DFT results

Formula & Space group & Method & Remark & Result \\
\hline
CrRuAs$_{2}$ & Pmc2$_{1}$, #26 & DFT (PBEsol) & - & volume of the unit cell (8 atoms) 118.4 Å³ \\
Sc$_{2}$FeCuCo$_{4}$C$_{2}$ & I4/mmm, #139 & HSE06 hybrid DFT & - & cell volume V 218.3 Å³; number of atoms in the cell 20 \\
ordered In$_{0.5}$Ga$_{0.5}$P & Pmc2$_{1}$, #26 & PET-MAD-S 1.6 (machine-learned potential) & - & volume of the unit cell (8 atoms) 182.9 Å³ \\
MgAlBO$_{4}$ & P2$_{1}$/m, #11 & r2SCAN meta-GGA & - & cell volume 480.5 Å³; number of formula units Z 8; volume per atom 8.580 Å³ \\
AgInO(AsO4) & C2/c & r²SCAN+rVV10 & - & unit-cell volume (64 atoms) 857.6 Å³; volume per atom 13.40 Å³ \\
Zr6CdGa & Pm-3 & TM & - & unit cell volume 168.6 Å³; number of atoms in the cell 8 \\
scheelite GdTaO$_{4}$ & - & r2SCAN meta-GGA & - & unit-cell volume 306.5 Å³; number of atoms in the cell 24 \\
HgZnS2 & R3m & HSE06+D3 & - & unit cell volume (hexagonal axes) 263.3 Å³; number of atoms in the cell 12 \\
ZnTh2HfP2N8 & C2 & DFT (PBEsol) & - & volume of the unit cell 350.3 Å³; number of formula units Z 2; volume per atom 12.51 Å³ \\
CoAl & P2$_{1}$3, #198 & PET-OMat-S (machine-learned potential) & - & conventional cell volume (8 atoms) 96.98 Å³ \\
SiTeS & P2$_{1}$/c, #14 & r²SCAN+rVV10 & - & volume of the unit cell (12 atoms) 338.9 Å³ \\
CuTa$_{2}$O$_{6}$ & Pbcn, #60 & r2SCAN meta-GGA & - & unit cell volume (Z = 4) 402.8 Å³ \\
Sr$_{2}$MnO$_{3}$ & Immm, #71 & r2SCAN meta-GGA & - & cell volume V (Z = 2) 176.4 Å³ \\
Rb$_{2}$ZrF$_{6}$ & P-3m1, #164 & HSEsol & - & volume of the unit cell (9 atoms) 153.5 Å³ \\
Y$_{5}$AlGe$_{5}$ & Cmcm, #63 & r2SCAN meta-GGA & - & unit-cell volume 972.0 Å³; number of formula units Z 4 \\
Li$_{2}$MgO$_{2}$ & P4$_{2}$/nmc, #137 & HSE06 hybrid DFT & - & unit cell volume 96.50 Å³; number of atoms in the cell 10 \\
ordered Mg$_{0.5}$Cd$_{0.5}$Pd & Fm-3m, #225 & PET-OMat-S (machine-learned potential) & - & cell volume V 271.2 Å³; number of atoms in the cell 16 \\
SrRh$_{2}$GeP & I4mm, #107 & optB88-vdW & doubtful: it relaxed to a cell whose proportions differ from the given one's by over 8% & unit cell volume 191.4 Å³; number of atoms in the cell 10; volume per atom 19.14 Å³ \\
AsSeI & P2$_{1}$/c, #14 & PBE+D3 & - & volume of the conventional unit cell (Z = 4) 337.6 Å³; volume per atom 28.13 Å³ \\
Cs$_{2}$RbRhF$_{6}$ & R-3, #148 & r2SCAN meta-GGA & doubtful & volume of the conventional unit cell (hexagonal axes, 30 atoms) 593.6 Å³ \\
LiMgPtCd & F-43m, #216 & r²SCAN+rVV10 & - & unit cell volume 255.2 Å³; number of formula units Z 4 \\
V$_{3}$Ta$_{4}$ & R-3, #148 & DFT (PBEsol) & - & cell volume V (hexagonal axes) 660.2 Å³; number of atoms in the cell 42; volume per atom 15.72 Å³ \\
GaGeS$_{3}$ & P-31m, #162 & r²SCAN+rVV10 & - & cell volume V 206.2 Å³; number of atoms in the cell 10 \\
LaIrPd & Imma, #74 & HSE06 hybrid DFT & - & volume of the conventional unit cell (Z = 4) 230.3 Å³ \\